First-principles data

Task: estimate the PBEsol result for AlRu [P2/m, #10] (remark: doubtful: it relaxed to a cell whose proportions differ from the given one's by over 8%).
Answer: unit cell volume 26.36 Å³, number of atoms in the cell 2 and volume per atom 13.18 Å³